Simulation summary

## AlGa₃In₂N₆ (space group P31m)
PET-OMat-S+D3(BJ) (machine-learned potential) results
unit cell volume (12 atoms): 151.4 Å³

## Cs₂SnTe₄ (space group Pnma)
r2SCAN+rVV10 results
unit cell volume (Z = 4): 1162 Å³

## CaMgTe2O8 (space group P-3m1)
MACE-MPA-0+D3(BJ) (machine-learned potential) results
unit cell volume (Z = 1): 187.2 Å³
volume per atom: 15.60 Å³

## AlAuSeTe (space group Pmm2)
r2SCAN+D3(BJ) results
unit cell volume: 99.21 Å³
number of atoms in the cell: 4

## MgLaCu2 (space group Fm-3m)
SevenNet-l3i5 (machine-learned potential) results
unit cell volume: 326.9 Å³
number of atoms in the cell: 16
volume per atom: 20.43 Å³

## Al₂LiY₃ (space group P4/mmm)
PET-MAD-S 1.6 (machine-learned potential) results
unit cell volume (6 atoms): 146.2 Å³
volume per atom: 24.36 Å³

## KNa₂P (space group R3m)
HSE results
unit cell volume (hexagonal axes): 363.6 Å³
number of atoms in the cell: 12

## CaFeTi2N4 (space group Cmcm)
r²SCAN results
unit cell volume (32 atoms): 348.8 Å³
volume per atom: 10.90 Å³

## UO (space group Fm-3m)
vdW-DF3-opt2 results
unit cell volume (Z = 4): 112.7 Å³

## RuAu3Al4 (space group P4/mmm)
MACE-MPA-0 (machine-learned potential) results
unit cell volume (Z = 1): 123.0 Å³

## antifluorite Na₂O
PET-OMAD-S (machine-learned potential) results
unit cell volume: 170.1 Å³
number of formula units Z: 4
volume per atom: 14.17 Å³

## Bi2InSe4Cl (space group C2/m)
GGA-PBEsol results
unit cell volume: 407.7 Å³
number of formula units Z: 2
volume per atom: 25.48 Å³

## NbO₈TaY₂ (space group P2)
r²SCAN results
unit cell volume (12 atoms): 146.8 Å³

## GaPdU (space group P6̄2m)
GGA-PBEsol results
unit cell volume: 166.1 Å³
number of atoms in the cell: 9

## Cr₃FeMo₂ (space group R3̄m)
GGA-PBEsol results
unit cell volume (hexagonal axes, Z = 3): 223.2 Å³
volume per atom: 12.40 Å³

## Ba₃O₉Tm₄ (space group R3)
r²SCAN results
unit cell volume (hexagonal axes): 781.4 Å³
number of formula units Z: 3

## CuLi₅O₃ (space group P3m1)
r2SCAN+U results
unit cell volume: 76.77 Å³
number of formula units Z: 1

## Bi₂ClO₄Tl (space group P4/mmm)
r2SCAN+rVV10 results
unit cell volume: 131.9 Å³
number of formula units Z: 1
volume per atom: 16.49 Å³

## AlB₂IrOs (space group P4/nmm)
r²SCAN results
unit cell volume: 110.4 Å³
number of formula units Z: 2
volume per atom: 11.04 Å³

## AlTe (space group Fm3̄m)
r2SCAN-L results
unit cell volume (Z = 4): 198.2 Å³

## KBeAs (space group P-6m2)
LDA results
unit cell volume: 63.60 Å³
number of atoms in the cell: 3

## Hf₄Se (space group I4̄2d)
r²SCAN results
unit cell volume: 423.4 Å³
number of formula units Z: 4
volume per atom: 21.17 Å³

## AsB₂N (space group C2)
r2SCAN+D3(BJ) results
unit cell volume: 461.3 Å³
number of formula units Z: 8
volume per atom: 14.42 Å³

## BaYZn2 (space group P4/mmm)
r²SCAN results
unit cell volume: 109.6 Å³
number of atoms in the cell: 4
volume per atom: 27.41 Å³

## Cu2Ti2GeO8 (space group C2/m)
r2SCAN+U results
unit cell volume: 280.5 Å³
number of atoms in the cell: 26

## CdLi₂SiTe₄ (space group I4̄2m)
AM05 results
unit cell volume (Z = 2): 486.1 Å³

## Al₄Co (space group R3̄m)
EAM (force field) results
remark: doubtful: it relaxed to a cell whose proportions differ from the given one's by over 8%
unit cell volume (hexagonal axes): 232.1 Å³
number of atoms in the cell: 15

## Pm3Au5 (space group P-62m)
r²SCAN results
unit cell volume: 187.0 Å³
number of formula units Z: 1

## YWO4Cl (space group C2/m)
r²SCAN results
unit cell volume (28 atoms): 487.8 Å³

## FeGaMo (space group I4mm)
r²SCAN results
remark: doubtful
unit cell volume: 77.96 Å³
number of formula units Z: 2
volume per atom: 12.99 Å³

## In2Al3P4Sb (space group R3m)
HSE results
unit cell volume (hexagonal axes): 725.7 Å³
number of formula units Z: 3
volume per atom: 24.19 Å³

## VRh2Zn (space group Pmmm)
r²SCAN results
unit cell volume: 107.5 Å³
number of formula units Z: 2
volume per atom: 13.44 Å³